Within r²SCAN, BaAg6F12 (R-3m) is found to have a unit cell volume (hexagonal axes, Z = 3) of 831.1 Å³.
CsKSe3 (Cm) was studied in PBEsol, where its unit cell volume (Z = 4) equals 655.6 Å³.
rock-salt yttrium bismuthide (Fm-3m) was studied in LDA, where its unit cell volume equals 233.9 Å³ and its number of atoms in the cell equals 8.
Within rev-vdW-DF2, NbPt2Se2STe3 (Cm) is found to have a unit cell volume (Z = 2) of 434.0 Å³.
ordered Rb0.5K0.5Ba3 (P-6m2) was studied in PET-OMat-S (machine-learned potential), where its unit cell volume equals 549.4 Å³ and its number of atoms in the cell equals 8.
NbSiO4 (P1) was studied in r²SCAN, where its unit cell volume equals 999.4 Å³ and its number of formula units Z equals 12.
V6Ga2H (P-4m2) was studied in r²SCAN, where its unit cell volume (9 atoms) equals 114.3 Å³.
CaLaZnNbO6 (P1) was studied in r²SCAN, where its unit cell volume (Z = 1) equals 124.5 Å³.
V4Au2CN (P-3m1) was studied in r²SCAN, where its unit cell volume equals 98.16 Å³ and its number of formula units Z equals 1.
Ti3Fe2Zn (P4/mmm) was studied in r2SCAN+rVV10, where its unit cell volume (Z = 1) equals 80.31 Å³.
Within revPBE+D3, body-centered cubic potassium is found to have a unit cell volume (2 atoms) of 141.7 Å³.
Within r²SCAN, Pb2HfTiO6 (P4mm) is found to have a unit cell volume of 135.6 Å³, a number of atoms in the cell of 10 and a volume per atom of 13.56 Å³.
Mo3VSe4Te4 (Cm) was studied in r2SCAN+rVV10, where its unit cell volume equals 554.1 Å³ and its number of formula units Z equals 2.
AlCu (R-3m) was studied in PET-OMat-S (machine-learned potential), where its unit cell volume (hexagonal axes) equals 81.68 Å³ and its number of formula units Z equals 3.
HfZr2SiO8 (P-4m2) was studied in PBE, where its unit cell volume (Z = 1) equals 131.5 Å³.
lutetium oxyselenide (P6_3/mmc) was studied in PBEsol, where its unit cell volume (10 atoms) equals 158.9 Å³.